Simulation summary

C (Fd-3m), Mg on C's site next to S on C's site / r²SCAN / metastable (0/-) level relative to the valence band maximum 4.57 eV / metastable (-/2-) level relative to the valence band maximum 4.70 eV
B15 Na1 (#74) / revTPSS / computed bandgap energy 0.00 eV